Q: What does r2SCAN meta-GGA give for monoclinic cesium mercury cadmium fluoride CsHgCdF6 (C2/m, monoclinic)?
A: The m_e* at 6° from the (100) plane normal is 14 m0, the effective electron mass at 6° to the c direction is 25 m0 and the b-axis electron effective mass is 34 m0.